We ran HSE06, with r2SCAN's spin-orbit correction on PtGeSe (space group Pca21) and found that its computed band gap in the photodiode is 0.85 eV.
We ran HSE06, without spin-orbit coupling on CaB2C2 (space group I4/mcm, #140) and found that its computed band gap in the photodiode is 0.98 eV.